Calculated properties

crystal	symmetry	case	method	result
AlGa3Se6	P1	on the lattice of AlGa3S6	PET-OMAD-S (machine-learned potential)	lowest zone-centre optic mode frequency (negative when imaginary) 52.04 1/cm
InSb<sub>2</sub>O<sub>4</sub>Br	P4/mmm, tetragonal	-	DFT-r2SCAN	lowest zone-centre optic mode frequency (negative when imaginary) 55.76 1/cm
ZrSnS2Te2	P3m1	+0.75% uniaxial strain along [11-20]	rVV10	lowest zone-centre optic mode frequency (negative when imaginary) 21.03 1/cm
ordered HgS<sub>0.25</sub>Se<sub>0.25</sub>Te<sub>0.5</sub>	I-42m, tetragonal	+2.4% [110] uniaxial strain, lateral dimensions fixed	DFT-r2SCAN	lowest zone-centre optic mode frequency (negative when imaginary) 12.88 1/cm
SnSc<sub>3</sub>Te<sub>2</sub>	Immm, orthorhombic	-	rev-vdW-DF2	lowest zone-centre optic mode frequency (negative when imaginary) 63.23 1/cm
ordered In<sub>0.75</sub>Ga<sub>0.25</sub>As<sub>0.25</sub>Sb<sub>0.75</sub>	R3m, rhombohedral	-	DFT-PBEsol	lowest zone-centre optic mode frequency (negative when imaginary) 28.43 1/cm; direction-averaged lattice contribution to the thermal conductivity at 300 K 9.693 W/m·K; κ<sub>L</sub> (⊥ c, 300 K) 10.05 W/m·K; average lattice thermal conductivity of the isotopically pure crystal at 300 K 9.747 W/m·K
Ga<sub>5</sub>InP<sub>3</sub>Sb<sub>3</sub>	P3m1, trigonal	-	DFT-r2SCAN	lowest zone-centre optic mode frequency (negative when imaginary) 29.08 1/cm
HgCuAgSiTe<sub>4</sub>	I-4, tetragonal	-	DFT-r2SCAN	lowest zone-centre optic mode frequency (negative when imaginary) 27.44 1/cm
ordered Mg<sub>0.5</sub>Hg<sub>0.5</sub>ThN<sub>2</sub>	Pmm2, orthorhombic	-	MACE-MPA-0 (machine-learned potential)	lowest zone-centre optic mode frequency (negative when imaginary) -39.61 1/cm
In<sub>3</sub>BiTe<sub>6</sub>	R3m, rhombohedral	-	r²SCAN+rVV10	lowest zone-centre optic mode frequency (negative when imaginary) -46.18 1/cm
Ni<sub>2</sub>IrRuSi<sub>8</sub>	P4/mmm, tetragonal	-	DFT-HSE06	lowest zone-centre optic mode frequency (negative when imaginary) 119.2 1/cm
Sn<sub>2</sub>ScNaO<sub>6</sub>	R3, rhombohedral	-	DFT-PBEsol	lowest zone-centre optic mode frequency (negative when imaginary) 152.7 1/cm; average high-frequency dielectric constant 4.415; n<sub>∞</sub> (orientational average) 2.101; birefringence (n<sub>e</sub> − n<sub>o</sub>) -0.035